First-principles data

At the r²SCAN level, zirconium molybdenum oxide (ZrMo2O8) [P-3m1] shows a mean Bader charge (Zr) of 2.79 e, a mean Bader charge (Mo) of 2.77 e and a mean Bader charge (O) of -1.04 e.
According to PBEsol+DMFT, the Mn-Ir-Sn compound MnIr2Sn4 [R-3m] (on the lattice of MnIr2Al4) has a largest lasting moment of a d shell in the paramagnet of 0.216 μB, a largest instantaneous moment of a d shell of 1.819 μB and a mass enhancement of the quasiparticles of 1.204.
At the r²SCAN level, iridium-193 Mössbauer spectra of Ti-Ir compound Ti3Ir [Immm] shows an isomer shift against Ir metal (Ir) of 1.73 mm/s.
According to r2SCAN+rVV10, C12H14I2N2Zn [C2/c] has a volume of 11.7 Å³ per atom.
According to r²SCAN, titanium tin antimonide (Ti10Sn3Sb3) [P-62m] has an elastic constant (C11) of 192 GPa, an elastic constant (C12) of 106 GPa, an elastic constant (C13) of 53.5 GPa, an elastic constant (C33) of 223 GPa and an elastic constant (C44) of 28.5 GPa.
At the r²SCAN level, fluorite-type PtSn2(100) (outermost layer Pt, subsurface 2 Sn) shows a work function of 4.60 eV.
At the r²SCAN level, yttrium hafnium nitride (Y2Hf2N3) [C2/m] shows a calculated band gap of 0.00 eV.
At the HSE06, corrected for spin-orbit coupling level, BiPS4 [Ibca] shows a formation energy of -0.28 eV per atom.
At the HSE level, CuP4S3Br [P-1] shows a calculated least direct gap of 3.11 eV and a calculated band gap with spin-orbit coupling of 2.92 eV.
According to r²SCAN, K2Be2Si3O9 [P21/c] has an energy above hull of 0.0 meV/atom, a cohesive energy of 5.95 eV/atom and a density of 2.63 g/cm³.
At the r2SCAN+rVV10 level, potassium magnesium uranium selenide (K3Mg2USe6) [C2/m] shows an electron mass (along b) of 5.0 m_e, an electron mass (along a) of 8.1 m_e and an electron mass (normal to the ab plane) of 18 m_e.
According to r²SCAN, lithium americium oxide (Li5AmO5) [C2/m] has an electron density of states mass of 7.9 m_e, an effective density of conduction states at 300 K of 5.6e+20 per cm³, a distance to the next conduction band of its spin of 0.21 eV, a hole mass of 10 m_e, a hole density of states mass of 11 m_e and an effective density of valence states at 300 K of 9.2e+20 per cm³.
According to r²SCAN, C14 ZrOs2 has an electrons per atom (filled shells, Zr 4d) of 3.0, a band centre from the Fermi level (filled shells, Zr 4d) of -2.67 eV, an electrons per atom (filled shells, Os 5d) of 6.9 and a band centre from the Fermi level (filled shells, Os 5d) of -3.46 eV.
At the r²SCAN level, Sr2GdRuO6 [P21/c] (at 600 K) shows a lattice thermal conductivity (a) of 1.6 W/(m K), a lattice thermal conductivity (b) of 1.7 W/(m K) and a lattice thermal conductivity (c) of 1.7 W/(m K).
At the HSE06 + SOC level, CB electrons in pyrochlore Y2Ge2O7 shows a highest power factor over relaxation time (300 K) of 2.4 ×10¹⁰ W/(m K² s), a highest power factor over relaxation time (600 K) of 6.6 ×10¹⁰ W/(m K² s) and a highest power factor over relaxation time (900 K) of 12 ×10¹⁰ W/(m K² s).
According to SG4, Si substituting for Mo in MoN [P3m1] (1 in 18) has a density of states within about 0.4 eV of the Fermi level of 0.519 states/eV per atom.
According to DFT-LDA, a 2D slab of tin platinum sulfide (Sn2PtS6) [C2/m] (1 layer) (remark: doubtful: it includes the strain energy of another functional's geometry) has a formation energy of -0.50 eV per atom.
At the r²SCAN level, the Al–Cu antisite pair in Heusler Cu2ZrAl [Fm-3m] (charge: 0) shows an energy to exchange two nearby atoms of 1.31 eV.
At the r2SCAN+rVV10 level, platinum iridium telluride (PtIrTe6) [R-3] shows a permittivity at 633 nm (ε1) of 6.2 and a permittivity at 633 nm (ε2) of 29.
At the r²SCAN level, BiHg3Se4I [P63mc] shows a net magnetic moment of 0.00 μB per atom.
At the r2SCAN shifted to the HSE06 gap level, CsMgCl3·6H2O [C2/c] shows a refractive index at long wavelengths of 1.51, an electronic permittivity of 2.27, a refractive index at 589 nm of 1.52, a birefringence at long wavelengths of 0.023, a birefringence at 589 nm of 0.024 and a Abbe number of 56.
At the r2SCAN+rVV10 with HSE06 band edges level, a nitrogen-on-tellurium substitution in Cd4TeSe3 [R3m] shows a transition level above valence band (0/-1) of 0.09 eV and a transition level below conduction band (0/-1) of 0.83 eV.
According to r²SCAN, potassium beryllium fluoride (K2BeF4) [Pnma] has a bulk over shear modulus of 1.90, a longitudinal sound speed of 4.75 km/s, a transverse sound speed of 2.64 km/s, a mean sound speed of 2.94 km/s, a Debye temperature of 360 K and a minimum lattice thermal conductivity of 0.95 W/(m K).
At the OFR2 level, ZrTa2N4 [Cmcm] shows a density of states within about 0.4 eV of the Fermi level of 0.385 states/eV per atom.